Computed values

Compound & Space group & Case & Functional & Remark & Peak τ-scaled power factor σS²/τ at 300 K under the constraint abs(S) ≥ 100 μV K⁻¹ [×10¹⁰ W/(m K² s)] \\
\hline
CdHgS₂ & P3m1, no. 156 & p-type conduction & r2SCAN + SOC & The undoped crystal's own electrons and holes change the coefficient by 10 μV/K or more up to 10¹⁸ per cm³ at 600 K and up to 10¹⁹ at 900 K, and the second set's often at heavier doping and lower temperature too. Those values, of which some even have their sign reversed, hang on the gap, and on giving electrons and holes the same relaxation time. r2SCAN usually makes a gap too narrow. HSE06 gives these bands a gap of 1.17 eV & 7.4 \\